PET-OMat-S+D3(BJ) (machine-learned potential) run on In2Y2Se3S3 (Cm) finished: volume of the unit cell = 532.3 Å³, number of formula units Z = 2, volume per atom = 26.62 Å³
r2SCAN+rVV10 run on LaPtBN (P4/nmm) finished: volume of the unit cell (Z = 2) = 114.8 Å³
DFT-PBEsol run on SnNaH (Ama2) finished: unit cell volume (12 atoms) = 252.6 Å³
bond-order (force field) run on ordered CdSe0.5Te0.5 (P3m1) finished: volume of the unit cell (4 atoms) = 122.7 Å³
DFT-PBEsol run on SnHfSc2C (P4/mmm) finished: unit cell volume (Z = 1) = 89.21 Å³
DFT-r2SCAN run on GaScY2N4 (I-4m2) finished: unit cell volume = 204.3 Å³, number of formula units Z = 2
r2SCAN+rVV10 run on GeSb2Se6 (C2/m) finished: unit cell volume (Z = 2) = 462.8 Å³
DFT-PBE run on galena (lead sulfide) (Fm-3m) finished: cell volume V = 217.0 Å³, number of formula units Z = 4, volume per atom = 27.12 Å³
DFT-r2SCAN run on Nb2CGe (R-3m) finished: unit cell volume (hexagonal axes, Z = 3) = 174.9 Å³
r2SCAN+rVV10 run on Ni4S3Br2 (R-3m) finished: conventional cell volume (hexagonal axes, 27 atoms) = 453.1 Å³
r2SCAN+rVV10 run on CdTeO4 (cadmium tellurate) (P21/c) finished: cell volume (Z = 2) = 148.8 Å³, volume per atom = 12.40 Å³
DFT-PBEsol run on NbTlBa2O6 (C2/m) finished: volume of the conventional unit cell = 295.9 Å³, number of formula units Z = 2, volume per atom = 14.79 Å³
PET-MAD-S 1.6 (machine-learned potential) run on RhMo2Nb (Ama2) finished: volume of the conventional unit cell = 251.4 Å³, number of formula units Z = 4
DFT-r2SCAN run on KGdAg4 (F-43m) finished: unit cell volume (Z = 4) = 541.7 Å³, volume per atom = 22.57 Å³
r2SCAN+rVV10 run on PtGaGe (F-43m) finished: cell volume V (12 atoms) = 210.2 Å³, volume per atom = 17.51 Å³
DFT-PBE run on In3GaO6 (Cm) finished: unit-cell volume = 265.5 Å³, number of formula units Z = 2
N12 run on PbNiZr2 (P21/m) finished: unit cell volume (Z = 2) = 161.8 Å³
DFT-r2SCAN run on V4Nb3TaO20 (Pm) finished: conventional cell volume = 461.4 Å³, number of atoms in the cell = 28, volume per atom = 16.48 Å³
r2SCAN+rVV10 run on BeLiN (P21/c) finished: conventional cell volume = 100.1 Å³, number of formula units Z = 4
PET-OMAD-S (machine-learned potential) run on VNbO5 (Pnma) finished: cell volume (28 atoms) = 462.6 Å³, volume per atom = 16.52 Å³
DFT-PBEsol run on Sn8AuPd (C222) finished: cell volume V = 481.1 Å³, number of atoms in the cell = 20
DFT-r2SCAN run on GaAu2 (Fm-3m) finished: volume of the unit cell = 225.3 Å³, number of atoms in the cell = 12
vdW-DF-cx run on tetragonal BiOBr (P4/nmm) finished: cell volume = 124.6 Å³, number of atoms in the cell = 6
DFT-r2SCAN run on SrRhGa4 (Cmcm) finished: volume of the unit cell (Z = 4) = 464.2 Å³
DFT-PBE run on KH2F2(BF4) (C2) finished: unit cell volume (Z = 2) = 305.4 Å³, volume per atom = 15.27 Å³
DFT-PBE run on alpha-dipotassium ditelluride finished: volume of the conventional unit cell (12 atoms) = 527.4 Å³, volume per atom = 43.95 Å³
MACE-MPA-0 (machine-learned potential) run on Na2Cs2OIBr (I4mm) finished: volume of the unit cell = 472.9 Å³, number of formula units Z = 2
DFT-PBEsol run on Zr3Ca2Ge4 (P41212) finished: unit-cell volume = 751.7 Å³, number of atoms in the cell = 36
OFR2 run on Ni4AuRuSi6 (Pmm2) finished: unit cell volume (12 atoms) = 149.4 Å³
DFT-r2SCAN run on Hf5Au (Cmmm) finished: unit-cell volume = 252.6 Å³, number of atoms in the cell = 12
r2SCAN+rVV10 run on Hf2CaN3 (P63/mmc) finished: unit-cell volume = 150.5 Å³, number of formula units Z = 2
DFT (LDA) run on AlY3C (Pm-3m) finished: unit cell volume = 110.3 Å³, number of atoms in the cell = 5